Computed values

When In5 Rh6 Ta1 (space group Cmmm) is calculated with Eliashberg theory (on r²SCAN's linear response, with PBEsol's spin-orbit correction), the Sommerfeld coefficient γ in r2SCAN, with any correction for spin-orbit coupling is 12.56 mJ/(mol K²), the superconducting temperature by anisotropic Eliashberg theory in r2SCAN, with any correction for spin-orbit coupling is 0.0 K, the electron-phonon coupling λ is 0.291, the superconducting temperature by isotropic Eliashberg theory in r2SCAN, with any correction for spin-orbit coupling is 0.0 K, the product of λ and the phonons' mean square energy in r2SCAN, with any correction for spin-orbit coupling is 59 meV² and the logarithmic mean energy of the phonons that couple is 12.3 meV. We ran Eliashberg theory (on r²SCAN's linear response, with PBEsol's spin-orbit correction) on La3 N6 Ta2 (space group I4/mmm) and found that its Sommerfeld coefficient γ in r2SCAN, with any correction for spin-orbit coupling is 4.40 mJ/(mol K²), its superconducting temperature by anisotropic Eliashberg theory in r2SCAN, with any correction for spin-orbit coupling is 0.6 K, its electron-phonon coupling λ is 0.406, its superconducting temperature by isotropic Eliashberg theory in r2SCAN, with any correction for spin-orbit coupling is 0.5 K, its London penetration depth without defects in r2SCAN, with any correction for spin-orbit coupling is 86 nm and its coherence length without defects in r2SCAN, with any correction for spin-orbit coupling is 1199 nm. When B8 Cr1 Ru3 (space group P-6m2) (spin-orbit: if heavy) is calculated with r²SCAN with the coupling to phonons, the Sommerfeld coefficient γ in r2SCAN, with any correction for spin-orbit coupling is 8.89 mJ/(mol K²). When Sc4 Se3 Si1 (space group I4/mmm) is calculated with r²SCAN with the coupling to phonons, the Sommerfeld coefficient γ in r2SCAN, with any correction for spin-orbit coupling is 9.90 mJ/(mol K²). We ran r²SCAN with the coupling to phonons on Ti2Nb4O (space group C2/m) (spin-orbit: if heavy) and found that its Sommerfeld coefficient γ in r2SCAN, with any correction for spin-orbit coupling is 35.77 mJ/(mol K²). When Nb1 Pd6 Tl1 (space group P4/mmm) is calculated with Eliashberg theory (on r²SCAN's linear response, with PBEsol's spin-orbit correction), the Sommerfeld coefficient γ in r2SCAN, with any correction for spin-orbit coupling is 3.08 mJ/(mol K²), the superconducting temperature by anisotropic Eliashberg theory in r2SCAN, with any correction for spin-orbit coupling is 0.0 K, the electron-phonon coupling λ is 0.10, the superconducting temperature by isotropic Eliashberg theory is 0.0 K, the product of λ and the phonons' mean square energy in r2SCAN, with any correction for spin-orbit coupling is 23 meV² and the logarithmic mean energy of the phonons that couple in r2SCAN, with any correction for spin-orbit coupling is 13.3 meV. When Ge1 Sc5 Te4 (space group I4/m) is calculated with Eliashberg theory (on r²SCAN's linear response, with PBEsol's spin-orbit correction), the Sommerfeld coefficient γ in r2SCAN, with any correction for spin-orbit coupling is 21.53 mJ/(mol K²), the superconducting temperature by anisotropic Eliashberg theory in r2SCAN, with any correction for spin-orbit coupling is 0.1 K, the electron-phonon coupling λ in r2SCAN, with any correction for spin-orbit coupling is 0.34, the superconducting temperature by isotropic Eliashberg theory in r2SCAN, with any correction for spin-orbit coupling is 0.0 K, the product of λ and the phonons' mean square energy is 115 meV² and the logarithmic mean energy of the phonons that couple in r2SCAN, with any correction for spin-orbit coupling is 15.1 meV. When Sc2O (space group I41/amd) is calculated with r²SCAN with the coupling to phonons, the Sommerfeld coefficient γ in r2SCAN, with any correction for spin-orbit coupling is 3.33 mJ/(mol K²). When C5 Ti2 V3 (space group C2/m) is calculated with r²SCAN with the coupling to phonons, the Sommerfeld coefficient γ in r2SCAN, with any correction for spin-orbit coupling is 14.37 mJ/(mol K²). We ran r²SCAN with the coupling to phonons on Mo1 V2 (space group P-3m1) (spin-orbit: if heavy) and found that its Sommerfeld coefficient γ in r2SCAN, with any correction for spin-orbit coupling is 11.86 mJ/(mol K²). We ran Eliashberg theory (on r²SCAN's linear response, with PBEsol's spin-orbit correction) on C2 In1 Ta4 (space group Cmcm) and found that its Sommerfeld coefficient γ in r2SCAN, with any correction for spin-orbit coupling is 9.45 mJ/(mol K²), its superconducting temperature by anisotropic Eliashberg theory in r2SCAN, with any correction for spin-orbit coupling is 1.8 K, its electron-phonon coupling λ is 0.55, its superconducting temperature by isotropic Eliashberg theory is 1.7 K, its spread of the superconducting gap over the Fermi surface in r2SCAN, with any correction for spin-orbit coupling is 37 % and its London penetration depth without defects in r2SCAN, with any correction for spin-orbit coupling is 86 nm. When Ga5 Ge1 Ni3 (space group P3m1) (spin-orbit: if heavy) is calculated with r²SCAN with the coupling to phonons, the Sommerfeld coefficient γ in r2SCAN, with any correction for spin-orbit coupling is 10.37 mJ/(mol K²).